First-principles data

According to G0W0 from r²SCAN, SrBiCdFeO₆ (No. 146) has a splitting of the conduction edge between the spins by G0W0 from r2SCAN of 0.00 eV and a splitting of the valence edge between the spins by G0W0 from r2SCAN of 0.00 eV.